Ge₈Te₇Se in R3m, no. 160, conduction electrons by PBEsol on HSE06 bands+SOC (remark: Along at least one direction, the mobility isn't converged) -> a-axis conductivity mass at 300 K 0.46 m₀, conductivity effective mass along the c axis at 300 K 0.11 m₀
nickel tin telluride (NiSnTe₂) in R3̄m, no. 166 by DFT-r2SCAN -> electronic DOS in a window of about ±0.2 eV centered on the Fermi energy 0.670 states/eV per atom, average vF 6.733 10⁵ m/s, direction-averaged Drude plasma frequency 6.565 eV, ħω_p,ab 6.342 eV, intraband plasma frequency ωp (E ∥ c) 6.989 eV, product of resistivity and electron mean free path, averaged over directions 9.177 10⁻¹⁶ Ω m²
Ac₆CmO₁₂ in R3̄, no. 148 by DFT-r2SCAN -> Cm–O nearest-neighbor distance 2.12 Å, nearest-neighbour bond length d(Ac–O) 2.44 Å
titanium molybdenum silicide (Ti₂Mo₃Si₃) in Ibam, no. 72 by DFT-r2SCAN -> width of the photon-energy range with hyperbolic dispersion 0.00 eV, interband ε2 averaged over 800–2500 nm 50